Simulation summary

According to r²SCAN, ZrPd5Al4 (space group P4/mmm) has a plasma energy of 6.37 eV, an rms band velocity at the Fermi level of 7.29 ×10⁵ m/s, a ρ_0 × λ of 9.45 ×10⁻¹⁶ Ω m², an ω_p,min of 4.56 eV, a ħω_p (max) of 7.10 eV and a ρλ product along the best axis of 7.57 ×10⁻¹⁶ Ω m².
At the r²SCAN+U level, monoclinic Co1 O7 P2 Pd1 (space group C2) shows a conduction-band effective mass of 2.50 m_e.
According to r²SCAN, Rb2BaAcF8 (space group I-4m2) has a saturation magnetization of 0.047 T and a Fermi-level spin polarization of -100 %.
At the r²SCAN+rVV10 level, amorphous Si75Ca25 oxide (remark: a learned potential made the glass) shows a mass per unit volume of 2.55 g/cc.
At the PET-OMat-S (machine-learned potential) level, PtAgCuAl (space group Pmmm) shows a K_0 of 145 GPa.
At the r²SCAN level, In2Ga3Bi (space group C2/m) shows an imaginary dielectric function ε_2 (interband only) at 3 eV of 14 and an imaginary dielectric function ε_2 (interband only) at 5 eV of 3.3.
At the r²SCAN level, costibite CoSbS (space group Pmn21) shows a formation enthalpy of -0.4 eV per atom.
At the HSE level, an oxygen divacancy in cubic Sc₂O₃ (space group Ia3̄) shows a binding energy of the complex for V_O (q = +2) + V_O (q = +2) → (V_O–V_O) (q = +4) (positive = bound) of -0.80 eV, a binding energy of the complex for V_O (q = +1) + V_O (q = +2) → (V_O–V_O) (q = +3) (positive = bound) of -0.37 eV, a binding energy of the complex for V_O (q = +1) + V_O (q = +1) → (V_O–V_O) (q = +2) (positive = bound) of -0.09 eV, a binding energy of the complex for V_O (q = 0) + V_O (q = +1) → (V_O–V_O) (q = +1) (positive = bound) of 0.36 eV, a binding energy of the complex for V_O (q = 0) + V_O (q = 0) → (V_O–V_O) (q = 0) (positive = bound) of 0.17 eV and a binding energy of the complex for V_O (q = -1) + V_O (q = 0) → (V_O–V_O) (q = -1) (positive = bound) of 0.36 eV.
At the r²SCAN with HSE06 band edges level, As vacancy in BeAs2 (space group C2/c) (site 4e at 0 0.07 0.25, in the growth that favours it most) (remark: further charges may be stable) shows a formation energy (charge +1, Fermi level at VBM) of 2.08 eV and a formation energy (charge 0, Fermi level at VBM) of 2.62 eV.
At the r²SCAN level, cubic K₂SiH₆ shows a K 3p orbital occupancy per atom of 6.0, a K 3p-band center vs. VBM (occupied states) of -13.17 eV, a Si 3p orbital occupancy per atom of 2.8, a Si 3p-band center vs. VBM (occupied states) of -3.83 eV, a H 1s orbital occupancy per atom of 1.3 and a H 1s-band center vs. VBM (occupied states) of -2.39 eV.
At the r²SCAN+SOC level, monoclinic Bi1 Mg1 Rb1 Te3 (space group P2₁/m) shows a VB spin splitting of 0.00 meV, a spin-splitting coefficient α_VB of 0.00 eV Å, a spin splitting of the conduction band of 0.00 meV and a spin-splitting parameter α of the conduction band of 0.00 eV Å.
At the r²SCAN shifted to the HSE06 gap level, triclinic Cu1 Gd2 O14 S2 Te2 (space group P1̄) shows a refractive index (589 nm, 35° from c) of 1.75, a refractive index at 589 nm for light polarized at 57° to b of 1.82 and a n (λ = 589 nm, E at 9° to a) of 1.84.
At the r²SCAN+rVV10 level, monoclinic Ba1 K2 S4 Sn2 (space group C2/m) shows a Sn–S nearest-neighbor distance of 2.51 Å, a Ba–S nearest-neighbor distance of 3.06 Å and a K–S nearest-neighbor distance of 3.23 Å.
At the r²SCAN level, hexagonal Au1 In1 Yb1 (space group P6̄2m) shows a plasma energy of 3.49 eV, an rms band velocity at the Fermi level of 3.31 ×10⁵ m/s, a ρ_0 × λ of 15.2 ×10⁻¹⁶ Ω m², an ω_p,min of 3.02 eV, a ħω_p (max) of 4.28 eV and a ρλ product along the best axis of 10.8 ×10⁻¹⁶ Ω m².
According to r²SCAN+U, rhombohedral ordered Ga₀.₅Al₀.₅VO₃ (space group R3) has an effective density of states in the valence band at room temperature of 3.9e+20 cm⁻³, a separation of the two highest valence bands in the VBM spin channel of 0.00 eV and an absolute energy difference between the majority- and minority-spin VBMs of 2.40 eV.
According to GGA-PBEsol, tetragonal Au1 Sc2 Zn1 (space group P4/mmm) has a K_0 of 102 GPa.